Calculated properties

Compound & Symmetry & Case & Method & Result \\
\hline
HfTiGe2O8 & No. 44 & under biaxial strain of +1.5% in the (001) plane, other dimensions fixed & optB88-vdW & calculated band gap 1.5 eV \\
Mg6GeO8 & No. 225 & - & r²SCAN & electron band mass 0.38 m0 \\
tin sesquiselenide (Sn2Se3) & No. 9 & - & r2SCAN with spin–orbit coupling & SOC-induced valence-band spin splitting 36 meV; SOC-induced conduction-band spin splitting 6 meV \\
SrY2Ge4O12 & No. 125 & - & HSE06 & calculated minimum direct band gap 5.26 eV; calculated Eg^SOC 5.24 eV \\